Simulation summary

At the HSE06+D3(BJ) level, VSnS2Se2 (P-3m1) (+1% biaxial strain in the (0001) plane) (remark: doubtful) shows a calculated band-gap energy of 0.5 eV.